Q: What does r²SCAN+U give for LaMnSbO6 (space group P312)?
A: The slope of ω(P) for the highest-energy phonon is 4.8 cm-1/GPa, the mode Grüneisen parameter of the highest-frequency phonon is 1.01, the minimum mode Grüneisen parameter for frequencies at or above 50 cm-1 is -1.0 and the K0 is 147 GPa.

Q: What does DFT (r2SCAN) give for monoclinic K3GaO3 (space group C2/m)?
A: The slope of ω(P) for the highest-energy phonon is 8.8 cm-1/GPa, the mode Grüneisen parameter of the highest-frequency phonon is 0.58, the minimum mode Grüneisen parameter for frequencies at or above 50 cm-1 is 0.3 and the K0 is 43 GPa.

Task: estimate the DFT (r2SCAN) result for B2 VRu (space group Pm-3m).
Answer: slope of ω(P) for the highest-energy phonon 2.0 cm-1/GPa, mode Grüneisen parameter of the highest-frequency phonon 3.30, minimum mode Grüneisen parameter for frequencies at or above 50 cm-1 3.3 and K0 247 GPa

Q: What does DFT (r2SCAN) give for orthorhombic Mn2SnS4 (space group Cmmm)?
A: The slope of ω(P) for the highest-energy phonon is 2.5 cm-1/GPa, the mode Grüneisen parameter of the highest-frequency phonon is 0.48, the minimum mode Grüneisen parameter for frequencies at or above 50 cm-1 is 0.22 and the K0 is 58 GPa.